Computed values

We ran r²SCAN on Pb2BeS3 (space group Immm) and found that its density is 6.586 g/cm³, its mean distance to the nearest neighbour is 2.558 Å, its lattice constant a is 3.646 Å, its lattice constant b is 5.796 Å, its lattice constant c is 12.40 Å and its mean distance from the Be site to its 6 nearest neighbours is 2.539 Å.

When antiperovskite SnNd3N is calculated with r2SCAN+rVV10, the nearest neighbours (Nd–N) is 2.49 Å and the nearest neighbours (Nd–Sn) is 3.52 Å.

We ran r²SCAN on ZnCuTiHf (space group F-43m) and found that its sizes of spin moments (with spin-orbit coupling, Ti) is 0.96 μB.

When Au2GeP2 (space group C2/m) is calculated with HSE06, the theoretical band gap with spin-orbit coupling is 0.00 eV.

We ran r2SCAN with HSE06 band edges on K on Ba's site in BaY2Si2O7F2 (space group P-1) (in the growth that favours it most) (remark: further charges may be stable) and found that its formation energy with Fermi level at valence band top (charge 0) is 1.41 eV and its formation energy with Fermi level at valence band top (charge -1) is 2.77 eV.

We ran r²SCAN on PtPd2LaP (space group P4/nmm) and found that its reflectance (450 nm) is 51 %, its reflectance (550 nm) is 45 %, its reflectance (633 nm) is 46 % and its reflectance (650 nm) is 47 %.

When MnZr6Si2 (space group P-62m) is calculated with r²SCAN, the states at the Fermi level per eV per atom of its element (Zr 4d) is 1.02, the states at the Fermi level per eV per atom of its element (Mn 3d) is 0.50 and the states at the Fermi level per eV per atom of its element (Si 3p) is 0.16.

When Ba4Ge2SeS7 (space group P1) (at the lattice parameters of Ba4Si2SeS7) is calculated with HSE06, the theoretical band gap is 3.18 eV.

When Y3Gd5O12 (space group I2_12_12_1) (calculated at 300 K) is calculated with r²SCAN, the lattice thermal conductivity (a) is 9.9 W/(m K), the lattice thermal conductivity (b) is 9.9 W/(m K) and the lattice thermal conductivity (c) is 9.5 W/(m K).

We ran r²SCAN on Sn3Ir2MgCa2 (space group Cm) and found that its elastic constant (C11) is 108 GPa, its elastic constant (C12) is 42.3 GPa, its elastic constant (C13) is 46.5 GPa, its elastic constant (C22) is 144 GPa, its elastic constant (C23) is 74.3 GPa and its elastic constant (C33) is 115 GPa.

We ran PBEsol on GaNi3 (space group I4/mmm) and found that its density of states within about 0.2 eV of the Fermi level is 1.304 states/eV per atom, its mean Fermi velocity is 1.852 10⁵ m/s, its Drude plasma energy (mean over directions) is 4.424 eV, its Drude plasma energy (in the basal plane) is 3.905 eV, its Drude plasma energy (along c) is 5.312 eV and its resistivity times mean free path, ρλ (mean over directions) is 8.250 10⁻¹⁶ Ω m².

We ran r²SCAN on Rb3NaCd2F9 (space group P-3m1) and found that its magnetisation is 0.047 T and its spin polarisation at Fermi level is -100 %.

When VAu8 (space group I4/mmm) is calculated with r²SCAN, the elastic constant (C11) is 164 GPa, the elastic constant (C12) is 130 GPa, the elastic constant (C13) is 142 GPa, the elastic constant (C33) is 160 GPa, the elastic constant (C44) is 31.7 GPa and the elastic constant (C66) is 15.5 GPa.

We ran r2SCAN+rVV10 shifted to the HSE06 gap on MgSb2F12 (space group C2) and found that its refractive index at long wavelengths is 1.46, its electronic permittivity is 2.15, its refractive index at 589 nm is 1.47, its birefringence at long wavelengths is 0.007, its birefringence at 589 nm is 0.007 and its Abbe number is 82.

We ran PBEsol on CdSrCs2Cl6 (space group Fm-3m) (remark: without LO-TO splitting) and found that its highest zone-center phonon is 284 cm⁻¹.

When NbIr2 (space group P6/mmm) is calculated with r²SCAN (remark: doubtful), the elastic constant C33 is 447.4 GPa.

We ran HSE06 on Cs2PoOF4 (space group Cmcm) and found that its theoretical least direct gap is 6.36 eV, its theoretical band gap with spin-orbit coupling is 5.80 eV and its theoretical least direct gap with spin-orbit coupling is 5.80 eV.

When Mo6WNb5 (space group Immm) is calculated with r²SCAN, the mean Bader charge (Nb) is 0.61 e, the mean Bader charge (W) is -0.30 e and the mean Bader charge (Mo) is -0.46 e.

When AgPd2Sr2 (space group Immm) is calculated with r²SCAN, the shear modulus is 22.5 GPa, the Young's modulus is 60.0 GPa, the Poisson ratio is 0.33, the density is 6.75 g/cm³, the hydrostatic bulk modulus is 58.7 GPa and the universal anisotropy index is 0.72.

We ran r2SCAN+rVV10 on CuCeBaSe3 (space group Cmcm) and found that its formation energy is -1.83 eV per atom.

We ran r²SCAN on Pd6AgZn (space group C2/m) and found that its elastic constant (C44) is 69.8 GPa, its elastic constant (C55) is 43.3 GPa, its elastic constant (C66) is 69.3 GPa, its elastic constant (C15) is -18.6 GPa, its elastic constant (C25) is -5.2 GPa and its elastic constant (C35) is 21.4 GPa.

When TiWS2Se2 (space group P-6m2) is calculated with HSE06+D3(BJ), the shear modulus (Hill average) is 39.94 GPa, the Young's modulus (Hill average) is 99.17 GPa, the elastic constant C11 is 203.3 GPa, the elastic constant C12 is 61.37 GPa, the elastic constant C13 is 11.62 GPa and the elastic constant C33 is 79.44 GPa.

We ran r²SCAN on SrRaSTe (space group R3m) and found that its static dielectric constant is 12.0.

We ran r2SCAN+rVV10 on SrSbS2I (space group P21/m) and found that its hole mass (at 6° from [101]) is 0.41 m_e, its hole mass (along b) is 1.6 m_e and its hole mass (at 17° from [10−1]) is 5.0 m_e.